DFT results

Crystal & Symmetry & Case & Functional & Remark & Result \\
\hline
Hg4ZnSe2Te3 & R3m & - & rev-vdW-DF2 & doubtful: the pseudopotential, basis or grid may have caused an error & min. optical phonon freq. at Γ (imag. as negative) -65.78 cm^-1 \\
ZrPdSn & P63mc & - & PET-OMAD-S (machine-learned potential) & - & min. optical phonon freq. at Γ (imag. as negative) 90.07 cm^-1 \\
CaMg5P4 & P-3m1 & - & SG4 & - & min. optical phonon freq. at Γ (imag. as negative) 94.04 cm^-1; relative permittivity ε_r (electronic contribution, averaged over directions) 8.896; zero-frequency electronic refractive index (directional average) 2.983; Δn (n_e − n_o) 0.123 \\
Al2PSb & Pmc21 & +2.4% uniaxial strain along [001], other dimensions held & PBEsol & - & min. optical phonon freq. at Γ (imag. as negative) 53.10 cm^-1 \\
TiCu3 & Fm-3m & - & MACE-MPA-0 (machine-learned potential) & - & min. optical phonon freq. at Γ (imag. as negative) 140.2 cm^-1 \\
Ge5SiN8 & F-43m & - & PET-OMat-S (machine-learned potential) & - & min. optical phonon freq. at Γ (imag. as negative) 143.0 cm^-1; directionally averaged lattice thermal conductivity κ_L at 300 K 33.90 W/(m K); average lattice thermal conductivity of the isotopically pure crystal at 300 K 35.83 W/(m K) \\
delta′-NbN & P63/mmc & +1% biaxial strain in the (11-20) plane, other dimensions held & r2SCAN & - & min. optical phonon freq. at Γ (imag. as negative) 165.5 cm^-1 \\
CoGeN2 & P63/mmc & - & PET-OMat-S (machine-learned potential) & - & min. optical phonon freq. at Γ (imag. as negative) 72.82 cm^-1 \\
InAl5P4Sb2 & P3m1 & - & r2SCAN & - & min. optical phonon freq. at Γ (imag. as negative) 31.55 cm^-1 \\
RuCoPbO6 & P312 & - & HSEsol & doubtful & min. optical phonon freq. at Γ (imag. as negative) 116.7 cm^-1 \\
Fe4PtNi & Cmmm & - & HSE06 & - & min. optical phonon freq. at Γ (imag. as negative) -240.5 cm^-1 \\
elemental nitrogen & P63/mmc & uniaxial strain ε = +4.5% along [11-20] & r²SCAN+D3(BJ) & - & min. optical phonon freq. at Γ (imag. as negative) -58.00 cm^-1 \\
Ca2MgPAs & Cmc21 & biaxial ε_∥ = +2.4%, (010) plane & PBEsol & - & min. optical phonon freq. at Γ (imag. as negative) 90.87 cm^-1; relative permittivity ε_r (electronic contribution, averaged over directions) 8.764; zero-frequency electronic refractive index (directional average) 2.961 \\
Ti4ZnCoN2 & Amm2 & biaxial ε_∥ = +1.2%, (010) plane & r2SCAN & - & min. optical phonon freq. at Γ (imag. as negative) -53.97 cm^-1 \\
Fe5Zn4Si & P4/mmm & - & PBEsol & - & min. optical phonon freq. at Γ (imag. as negative) 72.33 cm^-1 \\
barium hafnium sulfide & Cmmm & - & PBEsol & - & min. optical phonon freq. at Γ (imag. as negative) 42.99 cm^-1 \\